{"formula": "orthorhombic InGa₅P₄As₂", "sg": "C222", "case": "substitutional Si on the As site, 1 out of 4", "xc": "PET-OMAD-S (machine-learned potential)", "substitution energy E_sub [eV]": 1.2}
{"formula": "tetragonal Ti₂Pt₂Ni₂InAl", "sg": "P4̄m2", "xc": "r2SCAN", "calculated E_gap [eV]": 0.0}
{"formula": "ErZnGa", "sg": "P63mc", "xc": "r2SCAN", "unscreened plasma frequency [eV]": 2.6, "square root of the mean-square Fermi velocity [×10⁶ m/s]": 0.68, "N(E_F) for both spins [per eV per atom]": 0.11, "Eliashberg coupling constant λ": 0.10, "electron–phonon transport coupling constant λ_tr": 0.10, "energy below which phonons contribute 50% of the transport coupling constant λ_tr [meV]": 16}
{"formula": "orthorhombic Fr₄BrCl₃", "sg": "Cmmm", "xc": "r2SCAN+rVV10", "E_f [eV per atom]": -2.1}